Computed values

Formula & Symmetry & Case & Theory & Remark & Result & experimental value \\
\hline
Ni$_{2}$GeSi & Pmn2$_{1}$ & - & r²SCAN & - & imaginary part of the interband dielectric function at 3 eV 13; imaginary part of the interband dielectric function at 5 eV 14 & - \\
Al$_{2}$O$_{3}$ & Pbcn & - & DD-r2SCANH & - & calculated largest E$_{g}$ near the Fermi energy 9.522 eV; calculated HOMO-LUMO gap 9.522 eV & Al2O3 (α, R-3c): band gap = 8.8 eV (direct) \\
MgGaAl2 & P4/mmm & - & r2SCAN+rVV10 & - & mass per unit volume 3.59 g/cm^3; energy above the convex hull of competing phases 82 meV atom⁻¹; cohesive energy 3.09 eV/atom; density of states at the Fermi energy 0.31 per eV per atom & - \\
AgPdTe$_{2}$ & Pmma & - & r²SCAN & - & intensity reflection coefficient at 450 nm 49 %; intensity reflection coefficient at 550 nm 65 %; intensity reflection coefficient at 633 nm 67 %; intensity reflection coefficient at 650 nm 68 % & - \\
Y$_{3}$PdAg$_{2}$ & P4/mmm & cell parameters taken from Y$_{3}$PdZn$_{2}$ & PET-OMat-S (machine-learned potential) & without LO-TO splitting & highest-frequency Γ mode without LO–TO splitting 160 cm-1 & - \\
Sr3AsN & Imma & - & r2SCAN + spin-orbit coupling & - & VB spin splitting 0.00 meV; k-linear spin-splitting coefficient of the valence band 0.00 eV Å; spin-orbit-induced spin splitting in the conduction band 0.00 meV; k-linear conduction-band spin-splitting coefficient 0.00 eV Å & - \\
InAl$_{4}$S$_{7}$ & Pmn2$_{1}$ & - & r²SCAN & without LO-TO splitting & highest-frequency Γ mode without LO–TO splitting 536 cm-1 & - \\
scheelite-type BaMoO4 & I41/a & - & HSE & - & cell length a 5.622 angstrom; lattice constant c 12.797 angstrom & a = 5.57, c = 12.79 Å (H0_4 type) \\
La$_{2}$Y & P$\bar{3}$m1 & - & r²SCAN & - & site-projected magnetic moment of Y 0.55 μ_B & - \\
Mn$_{2}$PtPd & P4/mmm & - & r²SCAN & not the ground state & magnetic moment per atom 2.29 Bohr magnetons per atom & - \\
Rb$_{8}$Au$_{2}$O$_{3}$ & C2/m & - & r2SCAN+rVV10 & - & energy separation ΔE to the next valence band 0.00 eV & - \\
Hf$_{4}$In$_{2}$CN & P$\bar{3}$m1 & - & r²SCAN & - & N(E$_{F}$) 0.39 per eV per atom & - \\